Calculated properties

Bromine at the selenium position (Br_Se) in CsTeSe3 [P21/c] (site 4e at 0.35 0.01 0.71) was studied in r²SCAN+rVV10 with HSE06 band edges (remark: further charges may be stable), where its (+/-) CTL above the VBM equals 0.35 eV and its (+/-) CTL below the CBM equals 0.95 eV.
Within DFT-r2SCAN, manganese at the silicon position (Mn_Si) in a-Si0.4N0.4O0.2 (mean over sites) (remark: the same calculation in HSE06 failed its lab check in oxides; a learned potential made the glass) is found to have a (+/0) CTL above the VBM of 0.10 eV, a (0/-) CTL above the VBM of 1.36 eV and a (-/2-) CTL above the VBM of 2.92 eV.
Within r²SCAN with HSE06 band edges, Li on Mg's site in Mg2HfO4 [C2/m] (remark: further charges may be stable) is found to have a (0/-) CTL above the VBM of 1.36 eV and a (0/-) CTL below the CBM of 4.13 eV.
Magnesium in an interstitial position (Mg_i) in a-La0.1818Si0.1818O0.6364 (mean over sites) was studied in DFT-HSE06 (remark: this method failed its lab check; a learned potential made the glass), where its (2+/+) CTL above the VBM equals 4.74 eV, its (2+/+) CTL below the CBM equals 1.09 eV, its (+/0) CTL above the VBM equals 4.44 eV, its (+/0) CTL below the CBM equals 1.40 eV, its (2+/0) CTL above the VBM equals 4.59 eV and its (2+/0) CTL below the CBM equals 1.25 eV.
Lithium at the magnesium position (Li_Mg) in LiNbO3-type SnMgO3 was studied in DD-RSH-CAM (remark: further charges may be stable), where its (0/-) CTL above the VBM equals 2.23 eV and its (0/-) CTL below the CBM equals 3.33 eV.
Within DD-RSH-CAM, lithium at the strontium position (Li_Sr) in Aurivillius-phase Nb2Bi2SrO9 [Cmc21] is found to have a (+/0) CTL above the VBM of 1.29 eV, a (+/0) CTL below the CBM of 3.04 eV, a (0/-) CTL above the VBM of 1.46 eV and a (0/-) CTL below the CBM of 2.87 eV.
Within PBE0, titanium at the silicon position (Ti_Si) in β-Si3N4 [P63/m] is found to have a (0/-) CTL above the VBM of 3.98 eV and a (-/2-) CTL above the VBM of 5.79 eV.
Interstitial Bi in Bi3Ga5O12 [Ia-3d] was studied in DFT-HSE06 (remark: further charges may be stable), where its (3+/+) CTL above the VBM equals 2.61 eV, its (3+/+) CTL below the CBM equals 1.80 eV and its (+/-) CTL above the VBM equals 3.29 eV.